formula; space group; functional; splitting of the top two valence bands [eV]
RbPbInCl₄; #107; r²SCAN+rVV10; 1.14
RaVN₂; #64; r2SCAN meta-GGA; 0.22
Ba₂GeS₄; #40; r²SCAN+rVV10; 0.01
FrAgPS₃; #12; r²SCAN+rVV10; 0.06
K₂Cu₂ZrTe₄; #21; r²SCAN+rVV10; 0.59
perovskite BaZrS₃; -; r²SCAN+rVV10; 0.00
Rb₄SrU₃O₁₂; #229; r2SCAN meta-GGA; 0.00
Sr3GaP3; Pnma; r²SCAN+rVV10; 0.04
HP2-SiS₂; #14; r2SCAN meta-GGA; 0.00
Sr₂AsH; #14; r²SCAN+rVV10; 0.21
C₆H₁₄F₄HfN₂O₂; #15; r²SCAN+rVV10; 0.00
SrAcON; #123; r2SCAN meta-GGA; 0.00
Na2CdSi2O6; Pmn21; r2SCAN meta-GGA; 0.00
Al₄Sb₃As; #215; r²SCAN+rVV10; 0.00
Rb₂CdCr₂O₈·2H₂O; #2; r2SCAN meta-GGA; 0.03
MgCN₂; #122; r2SCAN meta-GGA; 0.00
LaMgAuP₂; #156; r2SCAN meta-GGA; 0.00
BaPa₂O₆; #164; r2SCAN meta-GGA; 0.09
Rb₃InI₄; #65; r²SCAN+rVV10; 0.95
TlTaSe₃; #62; r²SCAN+rVV10; 0.00
Tl₂DyScS₄; #10; r2SCAN meta-GGA; 0.89
AgBi₂CuO₂Se₂; #115; r2SCAN meta-GGA; 0.41
RbIn₂PaBr₈; #10; r²SCAN+rVV10; 0.20
K₂CaMgP₂; #72; r²SCAN+rVV10; 0.13